Computed values

## Cu2CdSiS4 in I-42m, at 600 K
r2SCAN results
third-order force as a percentage of the second-order force for classical thermal displacements: 28
four-phonon share of heat-carrying phonon scattering in per cent: 27
Wigner coherence term as a percentage of total κL: 11

## orthorhombic Gd3NbO7 in Pnma, 300 K
r2SCAN results
third-order force as a percentage of the second-order force for classical thermal displacements: 14
four-phonon share of heat-carrying phonon scattering in per cent: 12
Wigner coherence term as a percentage of total κL: 29

## K4Ru2OCl10 in I4/mmm, at 300 K
r2SCAN+rVV10 results
third-order force as a percentage of the second-order force for classical thermal displacements: 17
four-phonon share of heat-carrying phonon scattering in per cent: 18
Wigner coherence term as a percentage of total κL: 28

## monoclinic BaPd(PO4)2 in C2/m, 300 K
r2SCAN results
third-order force as a percentage of the second-order force for classical thermal displacements: 14

## tetragonal Sr4SnS5 in I4, 300 K
r2SCAN+rVV10 results
third-order force as a percentage of the second-order force for classical thermal displacements: 20
four-phonon share of heat-carrying phonon scattering in per cent: 19
Wigner coherence term as a percentage of total κL: 10

## tetragonal Ba5Sb3F in I4/mcm, 300 K
r2SCAN+rVV10 results
third-order force as a percentage of the second-order force for classical thermal displacements: 20
four-phonon share of heat-carrying phonon scattering in per cent: 19
Wigner coherence term as a percentage of total κL: 31

## Ba2SiTe2S2 in P21/m, at 300 K
r2SCAN+rVV10 results
third-order force as a percentage of the second-order force for classical thermal displacements: 19
four-phonon share of heat-carrying phonon scattering in per cent: 9
Wigner coherence term as a percentage of total κL: 6

## monoclinic MnPtAsO6 in C2/c, 600 K
r2SCAN+U results
third-order force as a percentage of the second-order force for classical thermal displacements: 18
four-phonon share of heat-carrying phonon scattering in per cent: 5
Wigner coherence term as a percentage of total κL: 8

## BaNbO2N in P4mm, at 300 K
r2SCAN results
third-order force as a percentage of the second-order force for classical thermal displacements: 14
four-phonon share of heat-carrying phonon scattering in per cent: 6
Wigner coherence term as a percentage of total κL: 3

## orthorhombic Zn2PN3 in Cmc2_1, 300 K
r2SCAN results
third-order force as a percentage of the second-order force for classical thermal displacements: 13
four-phonon share of heat-carrying phonon scattering in per cent: 5
Wigner coherence term as a percentage of total κL: 1

## tetragonal Hf2ZrPd4Sb4 in I-42m, 600 K
r2SCAN results
third-order force as a percentage of the second-order force for classical thermal displacements: 22
four-phonon share of heat-carrying phonon scattering in per cent: 6
Wigner coherence term as a percentage of total κL: 4

## Zn2WO4 in C2/c, at 300 K
r2SCAN+U results
third-order force as a percentage of the second-order force for classical thermal displacements: 15
four-phonon share of heat-carrying phonon scattering in per cent: 24
Wigner coherence term as a percentage of total κL: 22

## orthorhombic CuScSnS4 in Imma, 300 K
r2SCAN results
third-order force as a percentage of the second-order force for classical thermal displacements: 20
four-phonon share of heat-carrying phonon scattering in per cent: 9
Wigner coherence term as a percentage of total κL: 6

## trigonal LiCaGaF6 in P-31c, 300 K
r2SCAN results
third-order force as a percentage of the second-order force for classical thermal displacements: 21
four-phonon share of heat-carrying phonon scattering in per cent: 8
Wigner coherence term as a percentage of total κL: 16

## rhombohedral NaErSe2 in R-3m, 300 K
r2SCAN results
third-order force as a percentage of the second-order force for classical thermal displacements: 21
four-phonon share of heat-carrying phonon scattering in per cent: 12
Wigner coherence term as a percentage of total κL: 3

## rhombohedral NaInSe2 in R-3m, 300 K
r2SCAN results
third-order force as a percentage of the second-order force for classical thermal displacements: 25
four-phonon share of heat-carrying phonon scattering in per cent: 13
Wigner coherence term as a percentage of total κL: 9

## trigonal Ge3TeSe2 in P3m1, 300 K
r2SCAN+rVV10 results
third-order force as a percentage of the second-order force for classical thermal displacements: 21
four-phonon share of heat-carrying phonon scattering in per cent: 10
Wigner coherence term as a percentage of total κL: 10

## orthorhombic CrAsSe3 in Pnma, 600 K
r2SCAN+rVV10 results
third-order force as a percentage of the second-order force for classical thermal displacements: 24
four-phonon share of heat-carrying phonon scattering in per cent: 15
Wigner coherence term as a percentage of total κL: 9

## monoclinic Cs2Ag2ThSe4 in C2/m, 300 K
r2SCAN+rVV10 results
third-order force as a percentage of the second-order force for classical thermal displacements: 24
four-phonon share of heat-carrying phonon scattering in per cent: 18
Wigner coherence term as a percentage of total κL: 9

## monoclinic RbSmP4O12 in C2/c, 600 K
r2SCAN results
third-order force as a percentage of the second-order force for classical thermal displacements: 18
four-phonon share of heat-carrying phonon scattering in per cent: 28
Wigner coherence term as a percentage of total κL: 51

## Ba4YbRu3O12 in Cm, at 300 K
r2SCAN results
third-order force as a percentage of the second-order force for classical thermal displacements: 17
four-phonon share of heat-carrying phonon scattering in per cent: 11
Wigner coherence term as a percentage of total κL: 17

## antifluorite potassium sulfide, 300 K
r2SCAN+rVV10 results
third-order force as a percentage of the second-order force for classical thermal displacements: 28
four-phonon share of heat-carrying phonon scattering in per cent: 13
Wigner coherence term as a percentage of total κL: 3

## orthorhombic Ca2NbN3 in Cmc2_1, 600 K
r2SCAN results
third-order force as a percentage of the second-order force for classical thermal displacements: 20
four-phonon share of heat-carrying phonon scattering in per cent: 6
Wigner coherence term as a percentage of total κL: 5

## cubic HgIr2S4 in Fd-3m, 600 K
r2SCAN results
third-order force as a percentage of the second-order force for classical thermal displacements: 18
four-phonon share of heat-carrying phonon scattering in per cent: 16
Wigner coherence term as a percentage of total κL: 8

## orthorhombic RuSbAs in Pmn2_1, 600 K
r2SCAN results
third-order force as a percentage of the second-order force for classical thermal displacements: 18
four-phonon share of heat-carrying phonon scattering in per cent: 9
Wigner coherence term as a percentage of total κL: 1

## rhombohedral PbBi2CdO6 in R3, 300 K
r2SCAN results
third-order force as a percentage of the second-order force for classical thermal displacements: 17
four-phonon share of heat-carrying phonon scattering in per cent: 10
Wigner coherence term as a percentage of total κL: 16

## IrPSe in Pca21, at 600 K
r2SCAN results
third-order force as a percentage of the second-order force for classical thermal displacements: 13
four-phonon share of heat-carrying phonon scattering in per cent: 5
Wigner coherence term as a percentage of total κL: 1

## triclinic GaPSe2S2 in P1, 600 K
r2SCAN+rVV10 results
third-order force as a percentage of the second-order force for classical thermal displacements: 22
four-phonon share of heat-carrying phonon scattering in per cent: 18
Wigner coherence term as a percentage of total κL: 3

## rhombohedral Sc3IrO6 in R-3, 300 K
r2SCAN results
third-order force as a percentage of the second-order force for classical thermal displacements: 15
four-phonon share of heat-carrying phonon scattering in per cent: 2
Wigner coherence term as a percentage of total κL: 5

## HoAsSe in Pnma, at 600 K
r2SCAN results
third-order force as a percentage of the second-order force for classical thermal displacements: 24
four-phonon share of heat-carrying phonon scattering in per cent: 15
Wigner coherence term as a percentage of total κL: 6

## orthorhombic Ba2MgP2 in Ibam, 300 K
r2SCAN+rVV10 results
third-order force as a percentage of the second-order force for classical thermal displacements: 19
four-phonon share of heat-carrying phonon scattering in per cent: 7
Wigner coherence term as a percentage of total κL: 7

## monoclinic Hf3NiPd3As4 in Pm, 300 K
r2SCAN results
third-order force as a percentage of the second-order force for classical thermal displacements: 18
four-phonon share of heat-carrying phonon scattering in per cent: 5
Wigner coherence term as a percentage of total κL: 5